Computed values

1. MgGeAl₂In₂Te₈ (space group Cm): DFT-r2SCAN unit cell volume (Z = 2) 869.4 Å³
2. ZnAl₂ZrN₄ (space group Pm): DFT-PBEsol unit cell volume 95.41 Å³, number of atoms in the cell 8
3. HfAs (space group P6₃/mmc): DFT-PBEsol unit cell volume (4 atoms) 78.64 Å³
4. InAlPAs (space group Pmm2): PW91 unit cell volume 98.83 Å³, number of formula units Z 1
5. Mg₂Zr₃N₅ (space group C2/m): DFT-r2SCAN unit cell volume 230.0 Å³, number of formula units Z 2
6. NaSc₃S₄ (space group P6₃/mmc): DFT-r2SCAN unit cell volume (16 atoms) 303.0 Å³
7. cadmium telluride (CdTe) (space group R3m): DFT-HSE06 unit cell volume (hexagonal axes, 24 atoms) 848.4 Å³
8. CuNbO₃ (space group R-3): DFT-PBEsol unit cell volume (hexagonal axes, Z = 6) 333.7 Å³
9. La₂Zn₂Cu (space group C2/m): DFT-r2SCAN unit cell volume 463.5 Å³, number of atoms in the cell 20
10. PdPtAu₂Cu₂In₂ (space group C222): PET-MAD-S 1.6 (machine-learned potential) unit cell volume 256.7 Å³, number of formula units Z 2
11. Cd4Te3Se (space group P-43m): DFT-PBE unit cell volume 277.8 Å³, number of atoms in the cell 8
12. Sr₂TiO₃F₂ (space group P4/nmm): DFT-PBEsol unit cell volume 220.5 Å³, number of formula units Z 2